Simulation summary

PBEsol run on trigonal ZrCo2P2 (P-3m1) finished: average volume per atom = 13.7 Å³ per atom
r²SCAN run on monoclinic Ag3InF7 (Cm) (remark: has imaginary modes; may be too low, without LO-TO splitting) finished: maximum phonon wavenumber = 476 1/cm
HSE06+SOC run on BaH2SiP4O14 (P-1), holes (remark: The holes are so heavy that they may hop rather than move in bands, which the calculation assumes) finished: maximum power factor divided by relaxation time at room temperature = 9.6 ×10¹⁰ W/(m K² s), maximum power factor divided by relaxation time at 900 K = 10 ×10¹⁰ W/(m K² s)
r²SCAN run on tetragonal Ca3Zn2Ga (P4/mmm), +0.5% (100) biaxial strain finished: softest optical mode frequency at q = 0 (negative if unstable) = 83.92 1/cm
r²SCAN+rVV10 run on cubic AgAu7 (Fm-3m) finished: incompressibility = 161 GPa
r²SCAN+D4 run on (0001) Zr2CBr2 MXene surface finished: workfunction = 4.03 eV
r²SCAN run on gupeiite (Fe3Si) finished: magnetic polarization J = 1.72 T, Fermi-level spin polarization = -40 % [observed: saturation magnetisation 1.24 T]
HSE06 run on orthorhombic LiCdInI3Br (Pnma) finished: computed direct gap E_g^dir = 2.71 eV, computed energy gap including spin-orbit interaction = 2.50 eV